{"compound": "trigonal PdCaCl6", "space_group": "P-31c", "method": "hybrid DFT (HSE06)", "calculated smallest direct band-gap energy Eg,dir [eV]": 2.88, "bandgap calculated with spin–orbit coupling (SOC) [eV]": 2.77}
{"compound": "cubic Al3InSb4", "space_group": "P-43m", "system": "at 600 K", "method": "r2SCAN+rVV10", "upper cut-off frequency enclosing 50% of the integrated spectral thermal conductivity κ(ω) [1/cm]": 37, "upper cut-off frequency enclosing 90% of the integrated spectral thermal conductivity κ(ω) [1/cm]": 91}